Calculated properties

r2SCAN+U predicts that CrSnS2O8 (C2/m, #12) has an electron effective mass m_n* (density of states) of 5.2 m₀, a conduction band effective density of states N_c at 300 K of 3e+20 cm⁻³, an energy offset of the next same-spin conduction band of 0.35 eV, a hole effective mass of 13 m₀, a hole density-of-states effective mass of 9.1 m₀ and a hole effective density of states (Nv) at 300 K of 6.9e+20 cm⁻³.

r2SCAN+rVV10 gives KTl2YCl6 (potassium thallium yttrium chloride) (P21/c, #14) an electron effective mass m_n* (density of states) of 1.9 m₀, a conduction band effective density of states N_c at 300 K of 6.4e+19 cm⁻³, a CB1–CB2 separation of 0.00 eV, a hole effective mass of 3.8 m₀, a hole density-of-states effective mass of 5.5 m₀ and a hole effective density of states (Nv) at 300 K of 3.3e+20 cm⁻³.

DFT (r2SCAN) gives BaCoS2 (P21/m) an electron effective mass m_n* (density of states) of 3.6 m₀, a conduction band effective density of states N_c at 300 K of 1.7e+20 cm⁻³, an energy offset of the next same-spin conduction band of 0.10 eV, a hole effective mass of 2.7 m₀, a hole density-of-states effective mass of 3.8 m₀ and a hole effective density of states (Nv) at 300 K of 1.8e+20 cm⁻³.

r2SCAN+rVV10 gives MgAl2Se4 (I-42m) an electron effective mass m_n* (density of states) of 0.22 m₀, a conduction band effective density of states N_c at 300 K of 2.7e+18 cm⁻³, a CB1–CB2 separation of 0.11 eV, a hole effective mass of 1.1 m₀, a hole density-of-states effective mass of 7.0 m₀ and a hole effective density of states (Nv) at 300 K of 4.6e+20 cm⁻³.

r2SCAN+rVV10 gives CeCd3As3 (cerium cadmium arsenide) (Cmcm, #63) an electron effective mass m_n* (density of states) of 4.5 m₀, a conduction band effective density of states N_c at 300 K of 2.4e+20 cm⁻³, an energy offset of the next same-spin conduction band of 0.00 eV, a hole density-of-states effective mass of 20 m₀, a hole effective density of states (Nv) at 300 K of 2.2e+21 cm⁻³ and an energy separation to the next valence band of the same spin of 0.00 eV.

r2SCAN+rVV10 predicts that SmDyBr3 (C2/m) has an electron effective mass m_n* (density of states) of 4.3 m₀, a conduction band effective density of states N_c at 300 K of 2.2e+20 cm⁻³, a CB1–CB2 separation of 0.01 eV, a hole effective mass of 2.9 m₀, a hole density-of-states effective mass of 6.3 m₀ and a hole effective density of states (Nv) at 300 K of 3.9e+20 cm⁻³.

DFT (r2SCAN) predicts that La2Ga4O9 (lanthanum gallium oxide) (Pbam, #55) has an electron effective mass m_n* (density of states) of 0.39 m₀, a conduction band effective density of states N_c at 300 K of 6.1e+18 cm⁻³, a CB1–CB2 separation of 0.71 eV, a hole effective mass of 14 m₀, a hole density-of-states effective mass of 17 m₀ and a hole effective density of states (Nv) at 300 K of 1.8e+21 cm⁻³.

r2SCAN+U+rVV10 gives Cs3SrCr2Cl9 (C2) an electron effective mass m_n* (density of states) of 1.5 m₀, a conduction band effective density of states N_c at 300 K of 4.5e+19 cm⁻³, an energy offset of the next same-spin conduction band of 0.65 eV, an energy of the opposite-spin conduction band minimum above the CBM of 2.31 eV, a hole effective mass of 2.7 m₀ and a hole density-of-states effective mass of 1.4 m₀.

r2SCAN+rVV10 predicts that Mg2Rb3Br2Cl5 (I4/mmm, #139) has an electron effective mass m_n* (density of states) of 0.41 m₀, a conduction band effective density of states N_c at 300 K of 6.7e+18 cm⁻³, a CB1–CB2 separation of 0.66 eV, a hole effective mass of 3.2 m₀, a hole density-of-states effective mass of 4.5 m₀ and a hole effective density of states (Nv) at 300 K of 2.4e+20 cm⁻³.

DFT (r2SCAN) predicts that Ag2O5Se (Pnnm, #58) has an electron effective mass m_n* (density of states) of 6.8 m₀, a conduction band effective density of states N_c at 300 K of 4.4e+20 cm⁻³, an energy offset of the next same-spin conduction band of 0.00 eV, a hole effective mass of 1.4 m₀, a hole density-of-states effective mass of 2.8 m₀ and a hole effective density of states (Nv) at 300 K of 1.2e+20 cm⁻³.

DFT (r2SCAN) gives LiHSeO3 (P212121, #19) an electron effective mass m_n* (density of states) of 4.2 m₀, a conduction band effective density of states N_c at 300 K of 2.1e+20 cm⁻³, a CB1–CB2 separation of 0.00 eV, a hole effective mass of 4.8 m₀, a hole density-of-states effective mass of 6.4 m₀ and a hole effective density of states (Nv) at 300 K of 4.1e+20 cm⁻³.

r2SCAN+rVV10 gives AtCl3 (Cmc21, #36) an electron effective mass m_n* (density of states) of 3.2 m₀, a conduction band effective density of states N_c at 300 K of 1.4e+20 cm⁻³, a CB1–CB2 separation of 0.00 eV, a hole effective mass of 1.2 m₀, a hole density-of-states effective mass of 1.2 m₀ and a hole effective density of states (Nv) at 300 K of 3.3e+19 cm⁻³.